DFT results

Formula; Space group; System; Functional; Remark; Result
CsAgO2; C2/c; -; LDA; -; incompressibility 36 GPa
Rb2ZrF6 (rubidium hexafluorozirconate); P-3m1; -; r2SCAN; -; formation enthalpy -3.7 eV atom⁻¹
base-centered orthorhombic (BCO) nitinol; -; -; r2SCAN; -; "rms displacement of Ti along the a axis at 298 K 0.075 Å; rms displacement of Ti along the b axis at 298 K 0.078 Å; rms displacement of Ti along c at 298 K 0.082 Å; rms displacement of Ni along the a axis at 298 K 0.098 Å; rms displacement of Ni along the b axis at 298 K 0.078 Å; rms displacement of Ni along c at 298 K 0.069 Å"
CaOsN3; Cmcm; -; PET-OMat-S (machine-learned potential); -; frequency of the lowest Γ-point optical mode (negative values denote imaginary frequencies) -172.8 cm-1
KLaGeS4; P21; holes in the valence band; HSE06 with spin–orbit coupling; -; "peak τ-scaled power factor σS²/τ at 300 K 11 ×10¹⁰ W/(m K² s); peak τ-scaled power factor σS²/τ at 600 K 20 ×10¹⁰ W/(m K² s); peak τ-scaled power factor σS²/τ at 900 K 25 ×10¹⁰ W/(m K² s)"
ZnCN2; R-3m; -1.6% biaxial strain in the (11-20) plane; B3LYP; -; computed Eg^dir 5.126 eV
W2Co5Rh; Amm2; -; r2SCAN; -; "44 component of the elastic stiffness tensor in Voigt notation 140 GPa; 55 component of the elastic stiffness tensor in Voigt notation 111 GPa; 66 component of the elastic stiffness tensor in Voigt notation 114 GPa"
ZnIn2GeO6; R3; -; r2SCAN with spin–orbit coupling; -; "spin splitting ΔEVB 6 meV; SOC-induced conduction-band spin splitting 0.00 meV"
BiRuO4; Pc; at 300 K; r2SCAN; -; "force from third-order IFCs as % of that from second-order IFCs at classical thermal displacements 15; 4ph percentage of the scattering rate of heat-carrying modes 7; 100 × κC/(κP + κC) 16"
YScB4; Immm; -; r2SCAN; -; "mean Bader charge on yttrium atoms 1.64 e; mean Bader charge on scandium atoms 1.60 e; mean Bader charge on boron atoms -0.81 e"
MgCdGe2As4; I-4; Mg-site vanadium; r2SCAN+rVV10 with HSE06 band edges; further charges may be stable; "0–0 transition energy for hole capture starting from charge state 0 0.61 eV; Franck–Condon relaxation energy on hole trapping by the 0 charge state 0.19 eV; average phonon energy for hole capture in charge state 0 19 meV; lower bound on the Huang–Rhys factor S for hole capture in charge state 0 10.2; classical activation energy for non-radiative capture of a hole by the defect with charge 0 0.23 eV; peak emission energy Eem for hole capture at charge 0 (if radiative) 0.42 eV"
BaDy2MnO5; Pnma; -; r2SCAN+U; -; "11 component of the elastic stiffness tensor in Voigt notation 244 GPa; 12 component of the elastic stiffness tensor in Voigt notation 75.4 GPa; 13 component of the elastic stiffness tensor in Voigt notation 97.3 GPa; 22 component of the elastic stiffness tensor in Voigt notation 292 GPa; 23 component of the elastic stiffness tensor in Voigt notation 71.9 GPa; 33 component of the elastic stiffness tensor in Voigt notation 198 GPa"